crystal  space group  method  result
LuSc2InN4  #47  r2SCAN meta-GGA  unit cell volume 97.71 Å³; number of formula units Z 1
MgPd2Ga  P4/mmm  SevenNet-0 (machine-learned potential)  unit cell volume (Z = 1) 62.34 Å³